{"formula": "silicon(IV) oxide", "sg": "#20", "xc": "DFT (r2SCAN)", "conduction-band density-of-states effective mass [m_0]": 0.55, "effective DOS Nc (T = 300 K) [cm⁻³]": 1e+19, "energy separation to the next conduction band [eV]": 2.04, "valence-band hole effective mass [m_0]": 2.8, "density of states effective mass of holes [m_0]": 6.4, "Nv at 300 K [cm⁻³]": 4e+20}
{"formula": "LaRh2Cu2B", "sg": "Cmm2", "xc": "DFT (r2SCAN)", "real permittivity ε′ at 633 nm": -0.82, "imaginary part of the dielectric function at 633 nm": 19}
{"formula": "BiCo4In4Sb3", "sg": "#215", "xc": "MACE-MPA-0 (machine-learned potential)", "softest optical mode frequency at q = 0 (negative if unstable) [cm⁻¹]": 59.64}
{"formula": "KN2H6Br", "sg": "#15", "xc": "DFT (r2SCAN)", "Eg (r2SCAN, no SOC) [eV]": 4.67}
{"formula": "NbHg2Br5", "sg": "#107", "xc": "hybrid DFT (HSE06)", "computed bandgap energy [eV]": 0.00}
{"formula": "C16H14O2S", "sg": "#2", "xc": "r2SCAN+rVV10", "b-axis hole effective mass [m_0]": 2.4}
{"formula": "Zn2Ba2AsPO", "sg": "#8", "xc": "DFT (r2SCAN)", "rms displacement of As along one axis at 0 K [pm]": 4.2, "rms displacement of As along one axis at 300 K [pm]": 8.9, "rms displacement of Ba along one axis at 0 K [pm]": 4.0, "rms displacement of Ba along one axis at 300 K [pm]": 10.2}
{"formula": "wurtzite gallium mononitride", "sg": "#186", "case": "oxygen–fluorine complex (O_{N}–F_{i})", "xc": "hybrid DFT (HSE06)", "remark": "O_N–F_i(+2) can rearrange into a lower defect; F_i can rearrange into a lower defect", "binding energy (O_{N}• + F_{i}• -> (O_{N}–F_{i})••, energy cost of separating the pair) [eV]": -0.25}
{"formula": "Zn2MgS3", "sg": "#44", "case": "sulfur self-interstitial (S_{i}), growth conditions giving the lowest defect formation energy", "xc": "r2SCAN with HSE06 band edges", "remark": "further charges may be stable", "formation energy (charge +2, Fermi level at VBM) [eV]": 1.08, "formation energy (charge 0, Fermi level at VBM) [eV]": 1.79, "formation energy (charge -2, Fermi level at VBM) [eV]": 8.57}
{"formula": "Co2NiPd6", "sg": "C2/m", "xc": "DFT (r2SCAN)", "mean net atomic charge of Co from Bader analysis [e]": 0.52, "mean net atomic charge of Ni from Bader analysis [e]": 0.28, "mean net atomic charge of Pd from Bader analysis [e]": -0.22}
{"formula": "La7Ni2Ag", "sg": "P4/mbm", "xc": "DFT (r2SCAN)", "Vzz(Ni) [×10²¹ V/m²]": 6.18, "EFG asymmetry (Ni)": 0.50, "magnitude of CQ(Ni) [MHz]": 24.2, "Ni NQR frequency ν_NQR (highest line) [MHz]": 12.6, "Vzz(Ag) [×10²¹ V/m²]": 3.29, "EFG asymmetry (Ag)": 0.00}
{"formula": "SrZn15SeS15", "sg": "Pc", "xc": "r2SCANh", "computed smallest valence-to-conduction band separation at the same k-point [eV]": 3.16, "formation energy ΔEcp relative to the most competing phases [meV/atom]": 31}